Computed values

Lu2Zr2O7 [No. 12]; r2SCAN meta-GGA; nearest neighbours (Zr–O): 1.94 Å; nearest neighbours (Lu–O): 2.16 Å
Pb2MgSnCl8 [No. 10]; r2SCAN+rVV10; mean Bader charge (Pb): 1.35 e; mean Bader charge (Mg): 1.75 e; mean Bader charge (Sn): 1.38 e; mean Bader charge (Cl): -0.73 e
Bi4In2S9 [No. 165], 300 K; r2SCAN+rVV10; cubic forces at classical thermal displacements percent of harmonic: 20; four phonon percent of heat carrying phonons scattering: 9; tunnelling percent of conductivity: 34
Ti2V2Mo3 [No. 166]; r2SCAN meta-GGA; absorption of a small sphere in water (400 to 700 nm): 11 μm²/μm³; absorption of a small sphere in water (700 to 1350 nm): 4.2 μm²/μm³
TaNbCr4 [No. 216]; DFT (PBEsol); energy of formation: -0.08 eV per atom
HgCd4Se5 [No. 160]; r2SCAN+rVV10; bulk over shear modulus: 3.83; longitudinal sound speed: 3.45 km/s; transverse sound speed: 1.52 km/s; mean sound speed: 1.72 km/s; Debye temperature: 167 K; minimum lattice thermal conductivity: 0.39 W/(m K)
Li4Ni3Mn5O16 [No. 10]; r2SCAN+U; computed band gap: 0.00 eV
C5H5N9O6 [P-1]; r2SCAN+rVV10; mean Bader basin volume (C): 8.0 Å³; mean Bader basin volume (H): 3.3 Å³; mean Bader basin volume (O): 15.6 Å³; mean Bader basin volume (N): 11.0 Å³
ZrCo3B2 [No. 166], Hf at the Zr position (site 1 of 2), substitution level 1/6; DFT (PBEsol); density of states within about 0.4 eV of the Fermi level: 0.553 states/eV per atom
non-crystalline As29Se71; r2SCAN+rVV10 (remark: a learned potential made the glass; this method failed its lab check; its conductivities tend to be low); Allen-Feldman thermal conductivity (600 K): 0.146 W/(m K)
AlNbO4 [No. 30]; HSE06 hybrid DFT; lowest optical phonon at the zone centre (negative if imaginary): 148.8 cm⁻¹
W2N3Cl3 [Pm]; HSE06 hybrid DFT (remark: doubtful); hole mass (harmonic mean over directions): 0.757 m_e
MoFe3Ir12 [No. 123]; r2SCAN meta-GGA; sizes of spin moments (with spin-orbit coupling, Fe): 3.27 μB
TaNbO5 [No. 14]; r2SCAN meta-GGA; electrons per atom (filled shells, Ta 5d): 2.4; band centre from the valence band top (filled shells, Ta 5d): -3.03 eV; electrons per atom (filled shells, Nb 4d): 2.4; band centre from the valence band top (filled shells, Nb 4d): -3.56 eV; electrons per atom (filled shells, O 2p): 4.8; band centre from the valence band top (filled shells, O 2p): -2.08 eV
MgBe3Te4 [No. 121]; r2SCAN+rVV10; net moment: 0.00 μB per atom
Sc6Sb2AsSe3 [No. 12]; r2SCAN meta-GGA; unscreened plasma energy of free electrons: 3.33 eV; least unscreened plasma energy over polarisations: 2.91 eV; lowest plasmon: 17.32 eV; sunlight absorbed by an opaque piece: 59 %; daylight through a 10 nm film: 45 %; width of hyperbolic range: 0.00 eV
Pb3InSe3Br [No. 221]; r2SCAN+rVV10; shear modulus: 14 GPa; Young's modulus: 37 GPa
Cu2O(110) on InGaAs2(100) [zincblende (110)]; r2SCAN+rVV10; shortest distance across: 2.24 Å; interface dipole: -0.41 eV
TiAs2O7 [No. 15], Al at the Ti position; DD-RSH-CAM (remark: further charges may be stable); transition level above valence band (0/-1): 2.19 eV; transition level below conduction band (0/-1): 4.25 eV
TlFe2Cl6 [No. 5]; r2SCAN+U+rVV10 shifted to the HSE06 gap; refractive index at long wavelengths: 1.86; electronic permittivity: 3.48; refractive index at 589 nm: 1.97; birefringence at long wavelengths: 0.061; birefringence at 589 nm: 0.097; onset of direct absorption at 1 per μm: 2.52 eV
InSe, free-standing 2D crystal, +1.6% uniaxial strain along the shortest lattice vector, other dimensions fixed; r2SCAN meta-GGA; energy relative to the unstrained cell: 1.533 meV/atom; uniaxial stress, positive in tension: 0.891 N/m
La8Ir4In [C2/m]; r2SCAN meta-GGA; elastic constant (C46): 1.0 GPa
Fe2Al [No. 164]; DFT (PBEsol); computed band gap: 0.00 eV
K2HgSe [No. 225]; mTASK (remark: doubtful); mean electron mass: 0.60 electron masses